According to MACE-MPA-0 (machine-learned potential), PdAuIn8 (C222) has a volume of the unit cell (Z = 2) of 501.3 Å³ and a volume per atom of 25.07 Å³.

At the r²SCAN level, ScNbSe2 (P-6m2) shows a volume of the unit cell (Z = 1) of 75.36 Å³.

At the r²SCAN level, LiScO2 (I41/amd) shows a volume of the unit cell of 162.7 Å³, a number of atoms in the cell of 16 and a volume per atom of 10.17 Å³.

At the PBEsol level, B2 RuZr (Pm-3m) shows a volume of the unit cell of 33.68 Å³, a number of atoms in the cell of 2 and a volume per atom of 16.84 Å³.